First-principles data

According to r²SCAN, Al$_{2}$Au$_{7}$Mg (space group I4/mmm) has a volume-normalized absorption cross section of a small nanosphere in water (400–700 nm) of 16 μm²/μm³ and a volume-normalized absorption cross section of a small nanosphere in water (700–1350 nm) of 1.7 μm²/μm³. At the r²SCAN level, Ga$_{3}$Pt$_{4}$La$_{2}$ (space group Cmce) shows a volume-normalized absorption cross section of a small nanosphere in water (400–700 nm) of 16 μm²/μm³ and a volume-normalized absorption cross section of a small nanosphere in water (700–1350 nm) of 5.4 μm²/μm³. According to r2SCAN+rVV10, BiAgTlBr$_{6}$ (space group P$\bar{3}$1c) has a volume-normalized absorption cross section of a small nanosphere in water (400–700 nm) of 4.8 μm²/μm³ and a volume-normalized absorption cross section of a small nanosphere in water (700–1350 nm) of 5.7 μm²/μm³. According to r²SCAN, ordered Ti$_{3}$In$_{0.5}$Al$_{0.5}$ (space group P$\bar{6}$m2) has a volume-normalized absorption cross section of a small nanosphere in water (400–700 nm) of 14 μm²/μm³ and a volume-normalized absorption cross section of a small nanosphere in water (700–1350 nm) of 5.3 μm²/μm³. At the r²SCAN level, IrPdZnIn (space group F-43m) shows a volume-normalized absorption cross section of a small nanosphere in water (400–700 nm) of 24 μm²/μm³ and a volume-normalized absorption cross section of a small nanosphere in water (700–1350 nm) of 6.5 μm²/μm³. According to r²SCAN, Zn$_{5}$Pt$_{2}$Y$_{4}$ (space group P2/m) has a volume-normalized absorption cross section of a small nanosphere in water (400–700 nm) of 24 μm²/μm³ and a volume-normalized absorption cross section of a small nanosphere in water (700–1350 nm) of 5.1 μm²/μm³. At the r²SCAN level, Y$_{3}$P$_{2}$Se (space group I4/mmm) shows a volume-normalized absorption cross section of a small nanosphere in water (400–700 nm) of 9.8 μm²/μm³ and a volume-normalized absorption cross section of a small nanosphere in water (700–1350 nm) of 19 μm²/μm³. At the r²SCAN level, CuY$_{4}$PSe$_{2}$ (space group P2/m) shows a volume-normalized absorption cross section of a small nanosphere in water (400–700 nm) of 18 μm²/μm³ and a volume-normalized absorption cross section of a small nanosphere in water (700–1350 nm) of 14 μm²/μm³.